B2Ti2W [P4/mbm] | revTPSS | ΔE_f: -0.7 eV per atom
Bi2BrClS2 [Pmm2] | r2SCAN+rVV10 | ΔE_f: -0.7 eV per atom